Computed values

formula	space group	functional	lowest q = 0 optical phonon frequency ν_opt (minus sign if imaginary) [cm-1]
FrInO₂	I4̄2d	HSE06	50.79
Pb2ZnSeTe2	I-4m2	PET-MAD-S 1.6 (machine-learned potential)	-35.36